Q: What does DFT-r2SCAN give for Na3TaSeS3 in R3m?
A: The magnetic moment per formula unit is 0.00 μB.

Q: What does DFT-r2SCAN give for Na2ICl3 in C2/m?
A: The magnetic moment per formula unit is 0.00 μB.